Calculated properties

With r²SCAN with HSE06 band edges, we obtain for an oxygen interstitial in orthorhombic BaSbO(BO3) [Pnma] (at the defect's most favorable μ limit) (remark: further charges may be stable) a formation energy for E_F in the middle of the band gap of 1.44 eV.
With r²SCAN with HSE06 band edges, we obtain for N on C's site in B4C [Cm] (site 2a at 0.57 0 0.92, in the growth that favours it most) a formation energy for E_F in the middle of the band gap of 1.66 eV.
Calculations on Mg on Hg's site in MgHgO2 [R-3m] (in equilibrium with the phases into which the crystal would decompose) with r²SCAN with HSE06 band edges yield a formation energy for E_F in the middle of the band gap of 2.82 eV.
Calculations on tellurium-site nitrogen in cubic Nb3Sb2Te5 [I-43m] (defect on 12d at 0.25, 0.5, 0, under the growth conditions where it forms most easily) with r²SCAN with HSE06 band edges (remark: further charges may be stable) yield a formation energy for E_F in the middle of the band gap of 4.44 eV.
Calculations on antisite phosphorus on the zinc sublattice in tetragonal NaZnP [P4/nmm] (at the defect's most favorable μ limit) with r²SCAN with HSE06 band edges (remark: further charges may be stable) yield a formation energy for E_F in the middle of the band gap of 2.17 eV.
Calculations on phosphorus-site sulfur in triclinic NaP15 [P-1] (Wyckoff position 2i (0.11, 0.91, 0.35), at the chemical potential limit that most favours the defect) with r²SCAN+rVV10 with HSE06 band edges yield a formation energy for E_F in the middle of the band gap of 0.66 eV.
With r²SCAN with HSE06 band edges, we obtain for tin-site aluminum in monoclinic Cu6Zn3Sn3Se4S8 [Cm] (2a site (0.33, 0, 0.17), most favorable growth conditions for the defect) a formation energy for E_F in the middle of the band gap of 0.37 eV.
With r²SCAN+rVV10 with HSE06 band edges, we obtain for phosphorus-site silicon in hexagonal SrCaP2 [P-62m] (Wyckoff position 2e (0, 0, 0.19), at the chemical potential limit most favorable to the defect) a formation energy for E_F in the middle of the band gap of 2.32 eV.
Calculations on indium-site tin in cubic In7AlAs8 [F-43m] (4a site (0, 0, 0), most favorable growth conditions for the defect) with r²SCAN+rVV10 with HSE06 band edges (remark: further charges may be stable) yield a formation energy for E_F in the middle of the band gap of -0.25 eV.
With r²SCAN with HSE06 band edges, we obtain for hydrogen at an interstitial site in monoclinic Li4Ca2MgSi2N6 [C2/m] (at the defect's most favorable μ limit) a formation energy for E_F in the middle of the band gap of 1.49 eV.
With r²SCAN with HSE06 band edges, we obtain for a missing bismuth atom in α-bismuth tetratitanate (at the defect's most favorable μ limit) a formation energy for E_F in the middle of the band gap of 1.92 eV.
With r²SCAN+rVV10 with HSE06 band edges, we obtain for antisite arsenic on the silicon sublattice in tetragonal Ba13Sn8Si6As22 [I-42m] (Wyckoff position 4d (0, 0.5, 0.25), growth conditions most favorable for the defect) a formation energy for E_F in the middle of the band gap of 0.94 eV.
With r²SCAN with HSE06 band edges, we obtain for antisite bismuth on the silver sublattice in tetragonal Ag3BiO3 [I41] (8b position, fractional coordinates 0.03, 0.59, 0.12, equilibrated with the material's decomposition products) (remark: further charges may be stable) a formation energy for E_F in the middle of the band gap of 2.46 eV.
Calculations on gallium-site cadmium in ZB gallium(III) arsenide (at the defect's most favorable μ limit) with r²SCAN with HSE06 band edges yield a formation energy for E_F in the middle of the band gap of 0.33 eV.
Calculations on interstitial Y in Y6WO12 [R-3] (in the growth that favours it most) with r²SCAN with HSE06 band edges (remark: further charges may be stable) yield a formation energy for E_F in the middle of the band gap of 1.61 eV.
Calculations on cesium-site strontium in β-Cs2I4O11 (4e site (0.37, 0.25, 0.43), in equilibrium with the decomposition products of the host) with r²SCAN with HSE06 band edges yield a formation energy for E_F in the middle of the band gap of 1.94 eV.
Calculations on a magnesium interstitial in monoclinic Mg2CdSe3 [Cc] (at the defect's most favorable μ limit) with r²SCAN+rVV10 with HSE06 band edges (remark: further charges may be stable) yield a formation energy for E_F in the middle of the band gap of 1.03 eV.
Calculations on hydrogen at an interstitial site in monoclinic YSnF7 [P21/c] (at the defect's most favorable μ limit) with r²SCAN with HSE06 band edges yield a formation energy for E_F in the middle of the band gap of 0.44 eV.
With r²SCAN with HSE06 band edges, we obtain for antisite selenium on the aluminum sublattice in monoclinic Ag2Al2SeS3 [C2] (at the defect's most favorable μ limit) a formation energy for E_F in the middle of the band gap of 2.41 eV.
With r²SCAN with HSE06 band edges, we obtain for a fluorine interstitial in tetragonal BaAgSeF [P4/nmm] (at the defect's most favorable μ limit) a formation energy for E_F in the middle of the band gap of 1.52 eV.
With r²SCAN with HSE06 band edges, we obtain for a strontium interstitial in tetragonal SrCu2O2 [I41/amd] (at the defect's most favorable μ limit) (remark: further charges may be stable) a formation energy for E_F in the middle of the band gap of 3.02 eV.
Calculations on Cu on Ca's site in CaCuN [P42/mmc] (in the growth that favours it most) with r²SCAN with HSE06 band edges yield a formation energy for E_F in the middle of the band gap of 3.08 eV.
Calculations on arsenic-site tellurium in cubic platinum diarsenide [Pa-3] (at the defect's most favorable μ limit) with r²SCAN with HSE06 band edges (remark: further charges may be stable) yield a formation energy for E_F in the middle of the band gap of 0.42 eV.
With r²SCAN+rVV10 with HSE06 band edges, we obtain for N on Se's site in MgZnSe2 [R3m] (site 3a at 0 0 0.62, in the growth that favours it most) (remark: further charges may be stable) a formation energy for E_F in the middle of the band gap of 1.44 eV.